PET-OMAD-S (machine-learned potential) run on Nb5Ga3 (I4/mcm) finished: cell volume = 526.7 Å³, number of atoms in the cell = 32
r²SCAN run on monoclinic Er4RuOs (No. 15) finished: cell volume (24 atoms) = 571.2 Å³